DFT results

crystal & space group & functional & remark & result \\
\hline
AgHgCd$_{2}$InTeS$_{4}$ & P1, No. 1 & r2SCAN+rVV10 & - & volume of the unit cell (Z = 1) 264.4 Å³ \\
NbPtGa & F-43m & r2SCAN-L & - & unit cell volume 221.4 Å³; number of atoms in the cell 12 \\
GaAl$_{2}$As$_{3}$ & I$\bar{4}$m2, No. 119 & PET-OMAD-S (machine-learned potential) & - & conventional cell volume (12 atoms) 274.3 Å³ \\
Ti$_{3}$Ni$_{2}$AgAl$_{15}$ & Cm, No. 8 & HSEsol & - & cell volume 647.8 Å³; number of formula units Z 2; volume per atom 15.42 Å³ \\
Fe$_{3}$PbSn$_{2}$ & P6/mmm, No. 191 & hybrid DFT (HSE06) & not the ground state; doubtful & volume of the conventional unit cell 119.3 Å³; number of atoms in the cell 6 \\
potassium red bronze (KMo$_{3}$O$_{9}$) & - & RPBE & - & unit-cell volume 1135 Å³; number of formula units Z 4; volume per atom 21.83 Å³ \\
Ca$_{2}$Mn$_{12}$As$_{7}$ & P$\bar{6}$, No. 174 & DFT (r2SCAN) & - & cell volume (21 atoms) 351.5 Å³ \\
TiWCu & P4/nmm, No. 129 & DFT (LDA) & - & conventional cell volume (Z = 2) 83.46 Å³ \\
SrAgZn$_{2}$In & Imm2, No. 44 & AM05 & - & unit cell volume 222.5 Å³; number of formula units Z 2 \\
Sc$_{3}$Ti$_{2}$Co$_{2}$Pd$_{13}$ & P4/mmm, No. 123 & DFT (r2SCAN) & - & unit cell volume 300.4 Å³; number of formula units Z 1; volume per atom 15.02 Å³ \\
RuP$_{3}$O$_{9}$ & P$\bar{1}$, No. 2 & DFT (r2SCAN) & - & unit cell volume 365.3 Å³; number of formula units Z 2; volume per atom 14.05 Å³ \\
BiMo$_{2}$O$_{7}$ & Cmcm, No. 63 & r2SCAN+rVV10 & - & unit cell volume (40 atoms) 538.4 Å³ \\
RhPt3 & P4/mmm & DFT-PBEsol & - & volume of the conventional unit cell (4 atoms) 58.77 Å³ \\
α-Ce$_{3}$Al & - & DFT-PBE & - & cell volume 207.6 Å³; number of formula units Z 2 \\
CuAgGa$_{2}$S$_{3}$Te & Cm, No. 8 & DFT-PBEsol & doubtful: two programs disagree under PBEsol & unit cell volume (16 atoms) 342.3 Å³ \\
PtP$_{2}$O$_{2}$ & R$\bar{3}$m, No. 166 & r2SCAN+rVV10 & - & cell volume (hexagonal axes, 15 atoms) 232.8 Å³ \\
LaZn$_{5}$ & P6/mmm, No. 191 & DFT-PBEsol & - & unit cell volume 104.1 Å³; number of formula units Z 1 \\
ilmenite-type silver antimonate & - & DFT (r2SCAN) & - & unit cell volume (hexagonal axes) 415.2 Å³; number of formula units Z 6 \\
AuGeSiP$_{3}$ & Cc, No. 9 & r2SCAN+rVV10 & - & unit cell volume 471.1 Å³; number of formula units Z 4 \\
TbSeO$_{3}$Cl & Pnma, No. 62 & DFT-PBEsol & - & volume of the conventional unit cell 442.3 Å³; number of atoms in the cell 24; volume per atom 18.43 Å³ \\
MgZn$_{3}$O$_{4}$ & Pm$\bar{3}$m, No. 221 & DFT (LDA) & - & unit cell volume 73.84 Å³; number of atoms in the cell 8 \\
Ce3Y4O12 & P-1 & DFT (r2SCAN) & - & unit-cell volume (Z = 1) 274.2 Å³; volume per atom 14.43 Å³ \\
cesium nitrate & R3m, No. 160 & HSEsol & - & unit cell volume (hexagonal axes, Z = 3) 307.2 Å³ \\
NiIn$_{3}$O$_{6}$ & P$\bar{1}$, No. 2 & r2SCAN+U & - & volume of the unit cell (80 atoms) 955.2 Å³; volume per atom 11.94 Å³ \\
Ti$_{4}$GaB$_{6}$ & P$\bar{6}$m2, No. 187 & DFT (r2SCAN) & - & conventional cell volume 110.2 Å³; number of formula units Z 1 \\
InZn$_{3}$KSe$_{5}$ & P2$_{1}$2$_{1}$2$_{1}$ & DFT (r2SCAN) & - & unit cell volume (40 atoms) 1010 Å³; volume per atom 25.25 Å³ \\
CsCl-type LiAg & Pm-3m & DFT-PBEsol & - & conventional cell volume 30.07 Å³; number of atoms in the cell 2; volume per atom 15.03 Å³ \\
Ga$_{2}$AlInSe$_{2}$S$_{2}$ & Cm, No. 8 & rev-vdW-DF2 & - & volume of the unit cell 392.3 Å³; number of formula units Z 2 \\
Mg$_{2}$AgAu$_{3}$Hg$_{10}$ & Cm, No. 8 & PET-MAD-S 1.6 (machine-learned potential) & - & unit cell volume (32 atoms) 734.8 Å³ \\
PbSr$_{3}$S$_{4}$ & P4/mmm, No. 123 & hybrid DFT (HSE06) & - & volume of the conventional unit cell 218.2 Å³; number of formula units Z 1; volume per atom 27.27 Å³ \\
titanium diphosphide & I4/mcm, No. 140 & DFT (r2SCAN) & - & unit cell volume (Z = 4) 181.1 Å³; volume per atom 15.09 Å³ \\
copper thiophosphate & P$\bar{4}$3m, No. 215 & GAM & - & unit-cell volume 147.1 Å³; number of atoms in the cell 8 \\